Calculated properties

compound, symmetry, theory, remark, result
MoW6Ta, P4/mmm, r2SCAN, -, energy above the convex hull 10 meV atom⁻¹; cohesive energy 7.73 eV/atom; total density of states (TDOS) at EF 0.34 per eV per atom; band value of the electronic specific heat coefficient 6.32 mJ/(mol K²); theoretical density 17.8 g/cm³; ΔEf with SOC -0.053 eV/atom
NaBNH5, Pbca, r2SCAN+rVV10, -, constant-volume heat capacity at 50 K 18.4 J/(mol K); constant-volume heat capacity at 100 K 41.6 J/(mol K); constant-volume heat capacity at 200 K 67.2 J/(mol K); constant-volume heat capacity at 298 K 85.6 J/(mol K); constant-volume heat capacity at 600 K 126.4 J/(mol K); constant-volume heat capacity at 1000 K 156.0 J/(mol K)
Co3CaP2, C2/m, r2SCAN, -, energy above the convex hull 47 meV atom⁻¹; cohesive energy 4.51 eV/atom; total density of states (TDOS) at EF 0.46 per eV per atom; band value of the electronic specific heat coefficient 6.42 mJ/(mol K²); theoretical density 5.87 g/cm³
BaAg5, P6/mmm, r2SCAN, -, lattice vibrational entropy at 50 K 56.4 J/(mol K); lattice vibrational entropy at 100 K 133.2 J/(mol K); lattice vibrational entropy at 200 K 228.6 J/(mol K); lattice vibrational entropy at 298 K 286.8 J/(mol K); lattice vibrational entropy at 600 K 390.6 J/(mol K); lattice vibrational entropy at 1000 K 466.8 J/(mol K)
AlZnON, Pmc21, "r2SCAN, harmonic", -, upper edge divided by lower edge of the lowest-frequency gap in the r2SCAN phonon spectrum (set to 1 without a gap) 1.02; ZPVE (r²SCAN) 79.1 meV atom⁻¹; r2SCAN vibrational entropy at 298 K 64.4 J/(mol K)
PtNiY, Imma, r2SCAN, -, energy above the convex hull 54 meV atom⁻¹; cohesive energy 5.68 eV/atom; total density of states (TDOS) at EF 0.45 per eV per atom; band value of the electronic specific heat coefficient 3.15 mJ/(mol K²); theoretical density 11.25 g/cm³; ΔEf with SOC -0.853 eV/atom
PtNbTa, Fmm2, r2SCAN, -, energy above the convex hull 83 meV atom⁻¹; cohesive energy 7.15 eV/atom; total density of states (TDOS) at EF 0.75 per eV per atom; band value of the electronic specific heat coefficient 5.31 mJ/(mol K²); theoretical density 15.38 g/cm³; ΔEf with SOC -0.459 eV/atom
Ni2S3, R-3, PBEsol+DMFT, -, electronic specific-heat coefficient γ 9.895 mJ/(mol K²)
NiBi2, C2/m, PBEsol+DMFT, -, electronic specific-heat coefficient γ 3.801 mJ/(mol K²)
CdMg3As8, C222, PBEsol, -, average linear thermal expansion coefficient at room temperature 6.220 ppm/°C; heat-capacity-weighted average of the mode Grüneisen parameters at room temperature 0.470; Cp at room temperature 281.5 J/(mol K); entropy (298.15 K) 425.0 J/(mol K)
RhMn2Se4, Cm, r2SCAN, -, energy above the convex hull 67 meV atom⁻¹; cohesive energy 3.84 eV/atom; total density of states (TDOS) at EF 0.32 per eV per atom; band value of the electronic specific heat coefficient 5.39 mJ/(mol K²); theoretical density 6.24 g/cm³
LaNi4Ir, Cmmm, r2SCAN, -, energy above the convex hull 3 meV atom⁻¹; cohesive energy 5.26 eV/atom; total density of states (TDOS) at EF 0.80 per eV per atom; band value of the electronic specific heat coefficient 11.28 mJ/(mol K²); theoretical density 10.65 g/cm³; ΔEf with SOC -0.320 eV/atom
"non-crystalline In₂O₃–HfO₂–SiO₂–GeO₂ (33.3 mol% In₂O₃, 36 mol% HfO₂, 22.7 mol% SiO₂, 8 mol% GeO₂)", -, r2SCAN+rVV10, a learned potential made the glass, phonon entropy at room temperature 2.43 k_B per atom; zero-point vibrational energy 71.2 meV atom⁻¹
YTa2Si2, I4/mmm, r2SCAN, -, energy above the convex hull 56 meV atom⁻¹; cohesive energy 6.56 eV/atom; total density of states (TDOS) at EF 0.31 per eV per atom; band value of the electronic specific heat coefficient 3.70 mJ/(mol K²); theoretical density 9.01 g/cm³; ΔEf with SOC -0.686 eV/atom
Cu3NiTeSe3, R3m, PBEsol+DMFT, -, electronic specific-heat coefficient γ 11.136 mJ/(mol K²)
MgVO3, Pnma, r2SCAN+U, -, constant-volume heat capacity at 50 K 8.0 J/(mol K); constant-volume heat capacity at 100 K 30.5 J/(mol K); constant-volume heat capacity at 200 K 71.0 J/(mol K); constant-volume heat capacity at 298 K 93.0 J/(mol K); constant-volume heat capacity at 600 K 115.0 J/(mol K); constant-volume heat capacity at 1000 K 121.0 J/(mol K)